Simulation summary

LiAc2PtO6 (space group P21/c) by r2SCAN => average partial charge on lithium by Bader partitioning 0.90 e, average partial charge on platinum by Bader partitioning 1.71 e, average partial charge on actinium by Bader partitioning 2.30 e, average partial charge on oxygen by Bader partitioning -1.20 e
Hg3ZrSe2Br6 (space group P21/c) by r2SCAN+rVV10 => average partial charge on mercury by Bader partitioning 0.54 e, average partial charge on zirconium by Bader partitioning 2.27 e, average partial charge on selenium by Bader partitioning -0.15 e, average partial charge on bromine by Bader partitioning -0.60 e
Ni2IrZn8 (space group Cmmm) by r2SCAN => average partial charge on nickel by Bader partitioning -0.42 e, average partial charge on iridium by Bader partitioning -1.22 e, average partial charge on zinc by Bader partitioning 0.26 e
YIr2Al3 (space group P6/mmm) by r2SCAN => average partial charge on yttrium by Bader partitioning 1.67 e, average partial charge on iridium by Bader partitioning -3.42 e, average partial charge on aluminum by Bader partitioning 1.72 e
triclinic WO3 (space group P-1) by r2SCAN => average partial charge on tungsten by Bader partitioning 3.18 e, average partial charge on oxygen by Bader partitioning -1.06 e
Ba3P3O10Cl (space group Pca21) by r2SCAN => average partial charge on barium by Bader partitioning 1.69 e, average partial charge on phosphorus by Bader partitioning 3.86 e, average partial charge on oxygen by Bader partitioning -1.59 e, average partial charge on chlorine by Bader partitioning -0.81 e
Rb2Cu2PuSe4 (space group C2/m) by r2SCAN+rVV10 => average partial charge on rubidium by Bader partitioning 0.79 e, average partial charge on copper by Bader partitioning 0.38 e, average partial charge on plutonium by Bader partitioning 1.77 e, average partial charge on selenium by Bader partitioning -1.03 e
Sc2Rh5BeB2 (space group P4/mbm) by r2SCAN => average partial charge on scandium by Bader partitioning 1.62 e, average partial charge on rhodium by Bader partitioning -0.87 e, average partial charge on beryllium by Bader partitioning 1.34 e, average partial charge on boron by Bader partitioning -0.12 e
YV6Ge6 (space group Immm) by r2SCAN => average partial charge on yttrium by Bader partitioning 1.60 e, average partial charge on vanadium by Bader partitioning 0.67 e, average partial charge on germanium by Bader partitioning -0.93 e
Rh4Cu15Au (space group P4/mmm) by r2SCAN => average partial charge on rhodium by Bader partitioning -0.38 e, average partial charge on copper by Bader partitioning 0.14 e, average partial charge on gold by Bader partitioning -0.57 e
HgZn2O3 (space group Fdd2) by r2SCAN => average partial charge on mercury by Bader partitioning 0.92 e, average partial charge on zinc by Bader partitioning 1.29 e, average partial charge on oxygen by Bader partitioning -1.17 e
LaRhTeO6 (space group P-31c) by r2SCAN => average partial charge on lanthanum by Bader partitioning 2.31 e, average partial charge on rhodium by Bader partitioning 1.41 e, average partial charge on tellurium by Bader partitioning 3.35 e, average partial charge on oxygen by Bader partitioning -1.18 e
Ag2Ta3TeS6 (space group Amm2) by r2SCAN => average partial charge on silver by Bader partitioning 0.36 e, average partial charge on tantalum by Bader partitioning 1.70 e, average partial charge on tellurium by Bader partitioning 0.12 e, average partial charge on sulfur by Bader partitioning -0.99 e
NaLiCdBr4 (space group Imma) by r2SCAN+rVV10 => average partial charge on sodium by Bader partitioning 0.86 e, average partial charge on lithium by Bader partitioning 0.90 e, average partial charge on cadmium by Bader partitioning 1.10 e, average partial charge on bromine by Bader partitioning -0.72 e
Sr2Pd3P3 (space group Immm) by r2SCAN => average partial charge on strontium by Bader partitioning 1.42 e, average partial charge on palladium by Bader partitioning -0.33 e, average partial charge on phosphorus by Bader partitioning -0.61 e
Ti2Ni3Sn2 (space group R3m) by r2SCAN => average partial charge on titanium by Bader partitioning 1.38 e, average partial charge on nickel by Bader partitioning -0.81 e, average partial charge on tin by Bader partitioning -0.17 e